Calculations on Y₆PtSn₂ [P-62m] with r²SCAN yield an elastic constant C11 of 99.8 GPa, an elastic constant C12 of 48.5 GPa, an elastic constant C13 of 55.1 GPa, an elastic constant C33 of 82.2 GPa and an elastic constant C44 of 44.8 GPa. With r²SCAN, we obtain for Mg6RhAg [I4/mmm] an elastic constant C11 of 111 GPa, an elastic constant C12 of 23.8 GPa, an elastic constant C13 of 46.1 GPa, an elastic constant C33 of 62.6 GPa, an elastic constant C44 of 56.8 GPa and an elastic constant C66 of 24.1 GPa. With r²SCAN, we obtain for BaAgSi₃ [I4mm] an elastic constant C11 of 122 GPa, an elastic constant C12 of 49.6 GPa, an elastic constant C13 of 46.0 GPa, an elastic constant C33 of 111 GPa, an elastic constant C44 of 58.8 GPa and an elastic constant C66 of 36.9 GPa. With r²SCAN, we obtain for La2ScIn2 [C2/m] an elastic constant C44 of 36.5 GPa, an elastic constant C55 of 22.7 GPa, an elastic constant C66 of 35.6 GPa, an elastic constant C15 of -4.1 GPa, an elastic constant C25 of 2.1 GPa and an elastic constant C35 of 0.3 GPa. Calculations on BaGaTaO₅ [C2/c] with r²SCAN (remark: elastically unstable) yield an elastic constant C44 of -3.8 GPa, an elastic constant C55 of 91.9 GPa, an elastic constant C66 of 54.1 GPa, an elastic constant C15 of 65.9 GPa, an elastic constant C25 of 14.6 GPa and an elastic constant C35 of -21.6 GPa. With r²SCAN, we obtain for BaPr₂In₂O₇ [P4₂/mnm] an elastic constant C11 of 212 GPa, an elastic constant C12 of 101 GPa, an elastic constant C13 of 104 GPa, an elastic constant C33 of 203 GPa, an elastic constant C44 of 63.9 GPa and an elastic constant C66 of 63.8 GPa. With r²SCAN, we obtain for La₂PdGa₂ [C2/m] an elastic constant C44 of 42.6 GPa, an elastic constant C55 of 17.4 GPa, an elastic constant C66 of 51.3 GPa, an elastic constant C15 of 9.5 GPa, an elastic constant C25 of 5.7 GPa and an elastic constant C35 of -16.2 GPa. Calculations on PdPt₉Sb₂ [P4/mmm] with r²SCAN yield an elastic constant C11 of 268 GPa, an elastic constant C12 of 201 GPa, an elastic constant C13 of 184 GPa, an elastic constant C33 of 236 GPa, an elastic constant C44 of 56.0 GPa and an elastic constant C66 of 69.0 GPa.